AgInTe2 (silver indium telluride) (#26); B1WC (remark: doubtful: it includes the strain energy of another functional's geometry); energy relative to the Pna21 order: 3.818 meV/atom